{"compound": "ordered KTe0.5S1.5", "space_group": "P2_1/c", "system": "conduction-band electrons", "method": "HSE06 + spin-orbit coupling", "Seebeck coefficient (1e+18 cm⁻³ doping, 600 K) [μV K⁻¹]": -664, "Seebeck coefficient (1e+19 cm⁻³ doping, 600 K) [μV K⁻¹]": -465, "Seebeck coefficient (1e+20 cm⁻³ doping, 600 K) [μV K⁻¹]": -265, "Seebeck coefficient (1e+21 cm⁻³ doping, 600 K) [μV K⁻¹]": -52}
{"compound": "LiNiUSe3", "space_group": "P2_1/m", "method": "DFT-r2SCAN", "magnetization [T]": 0.098, "electron spin polarisation at ε_F [%]": 69}
{"compound": "AlB3SbAs3", "space_group": "Pm", "method": "DFT-r2SCAN", "average Sb-site bond length (4 nearest neighbors) [Å]": 2.303}
{"compound": "Ba4SnP4", "space_group": "P42/nmc", "method": "DFT-r2SCAN", "r2SCAN-calculated gap in the absence of spin-orbit effects [eV]": 0.67}
{"compound": "Sc5Ru4Al", "space_group": "P4/mmm", "method": "DFT-r2SCAN", "reflectivity at 450 nm [%]": 42, "reflectivity at 550 nm [%]": 45, "reflectivity at 633 nm [%]": 41, "reflectivity at 650 nm [%]": 40}
{"compound": "Pt4CuZn3", "space_group": "I4/mmm", "method": "DFT-r2SCAN", "remark": "metallic, and in good metals electrons carry most of the heat", "Pugh's ratio B/G": 3.04, "longitudinal sound velocity v_L [km s⁻¹]": 4.32, "shear sound velocity [km s⁻¹]": 2.07, "mean sound velocity v_m [km s⁻¹]": 2.32, "Debye temperature (Θ_D) [K]": 287, "glass limit of κ_lat [W/(m K)]": 0.81}
{"compound": "InNbO4", "space_group": "P2/c", "method": "B3LYP", "G_iso [GPa]": 66.6, "isotropic modulus of elasticity E [GPa]": 177, "isotropic Poisson's ratio": 0.332, "single-crystal elastic constant C11 [GPa]": 260, "single-crystal elastic constant C12 [GPa]": 139, "single-crystal elastic constant C13 [GPa]": 146}
{"compound": "Ag4TiS4", "space_group": "I-42m", "method": "r2SCAN shifted to the HSE06 gap", "long-wavelength refractive index": 2.61, "high-frequency dielectric constant": 6.80, "index of refraction at 589 nm": 2.88, "long-wavelength Δn": 0.074, "birefringence at 589 nm": 0.071, "photon energy at which the direct absorption coefficient reaches 1 μm⁻¹ [eV]": 2.72}
{"compound": "HfTaVO6", "space_group": "P4_2nm", "method": "r2SCAN+U", "hydrostatic pressure coefficient of the energy gap [meV/GPa]": -6.1, "computed band gap volume deformation potential [eV]": 1.39, "computed volume deformation potential of the minimum direct band gap [eV]": 1.39, "relative change in magnetic moment per unit volumetric strain, (dM/M)/(dV/V)": 0.19, "hydrostatic bulk modulus [GPa]": 227}
{"compound": "Mg3La2LuN3O3", "space_group": "C2/m", "method": "DFT-HSE06", "computed bandgap energy [eV]": 1.9}
{"compound": "AlB2-type HfB2", "space_group": "P6/mmm", "system": "Cr substituting for Hf, 1 in 8", "method": "PBEsol+DMFT", "largest paramagnetic-state d-shell local moment at long times [μ_B]": 1.021, "max. instantaneous d moment [μ_B]": 2.226}
{"compound": "Ti4HfC4", "space_group": "I4/m", "method": "MACE-MPA-0 (machine-learned potential)", "wavenumber of the lowest-lying optical phonon at the Brillouin zone centre (negative if imaginary) [cm^-1]": 131.7}
{"compound": "Sr3CaHf4O12", "space_group": "Pm", "system": "point defect H_i", "method": "r2SCAN with HSE06 band edges", "(+1/-1) transition level above the valence band [eV]": 4.14, "(+1/-1) transition level below the conduction band [eV]": 1.77}
{"compound": "Li4SeO5", "space_group": "C2/c", "system": "point defect O_i", "method": "DFT-HSE06", "(+2/+1) double donor level above the valence band [eV]": 0.45, "(+2/+1) double donor level below the conduction band [eV]": 4.36, "(+1/0) donor level above the valence band [eV]": 1.43, "donor ionization energy (+1/0) [eV]": 3.37, "(0/-2) transition level above the valence band [eV]": 3.04, "(0/-2) transition level below the conduction band [eV]": 1.77}
{"compound": "ordered Mg0.5Cd0.5Br2", "space_group": "R-3m", "method": "r2SCAN+rVV10", "energy above the convex hull [meV atom⁻¹]": 5, "atomization energy per atom [eV atom⁻¹]": 2.89, "volumetric mass density [g/cc]": 4.56}
{"compound": "CsK2Ag3Sb2", "space_group": "R-3m", "method": "r2SCAN+rVV10", "basal-plane hole effective mass [mₑ]": 0.80, "m_h* along c [mₑ]": 0.53}